With r2SCAN meta-GGA, we obtain for the scandium chromium phosphide ScCrP in P4/nmm a cell volume (Z = 2) of 93.84 Å³.
With AM05+U, we obtain for Hg₄ZnSe₂Te₃ in R3m a cell volume (hexagonal axes) of 938.7 Å³ and a number of formula units Z of 3.